DFT results

We ran r²SCAN on YbSi2 (ytterbium disilicide) in I41/amd, #141 and found that its Yb 5d partial density of states at the Fermi level per eV per Yb atom is 0.31, its Yb 4f partial density of states at the Fermi level per eV per Yb atom is 0.36 and its Si 3p partial density of states at the Fermi level per eV per Si atom is 0.13. We ran r²SCAN on In2MnZnF6 in Fm-3m, #225 and found that its average volume per atom is 15 A^3/atom. When MnSiO3 (manganese(II) metasilicate) in C2/c, #15 is calculated with r²SCAN+U, with faces that a learned potential relaxed and DFT didn't, the formation energy of a 5 nm nanoparticle from MLIP-relaxed slabs (no DFT relaxation) is -2.601 eV per atom. We ran PBEsol on Zn3Al3As2PS3 in Cm, #8 and found that its me* is 0.18 m_e. When Pt2AlSn in P21/m is calculated with r²SCAN, the 5p-projected electron count per Sn site in the occupied bands is 2.5 and the occupied Sn 5p band centre relative to EF is -3.89 eV. When Pt3Pb on an AlP(001) substrate is calculated with r²SCAN, the specific interface energy γi is -0.63 J/m2. We ran HSE06 on CoTcO5 in C2/c, #15 and found that its calculated direct gap Eg^dir is 2.59 eV. When SiBrCl2 in C2/m is calculated with HSE06, the average volume per atom is 41 A^3/atom. We ran r²SCAN on Sc4Rh3Pd in R-3m and found that its free-carrier plasma frequency is 5.04 eV, its rms electron group velocity at EF is 5.40 ×10⁵ m/s, its bulk resistivity × electron mean free path is 11.2 ×10⁻¹⁶ Ω m², its minimum plasma frequency is 5.00 eV, its ωp,max is 5.06 eV and its ρλ product along the best axis is 11.2 ×10⁻¹⁶ Ω m². When MgNiRh2B in P4/mmm, #123 is calculated with r²SCAN, the d ln μ/d ln V of the magnetic moment μ is 0.71 and the bulk modulus is 182 GPa. When RhTi4S8 in C2/m, #12 is calculated with r²SCAN, the Rh-site Vzz is 2.63 ×10²¹ V/m² and the η of the EFG at Rh is 0.77. We ran r²SCAN on CaAl2Si2O7(OH)2·H2O in Cmcm, #63 and found that its Ca-site Vzz is -1.41 ×10²¹ V/m², its η of the EFG at Ca is 0.01, its size of the Ca NMR quadrupolar coupling CQ is 1.39 MHz, its highest Ca NQR frequency is 0.298 MHz, its Al-site Vzz is 1.68 ×10²¹ V/m² and its η of the EFG at Al is 0.39.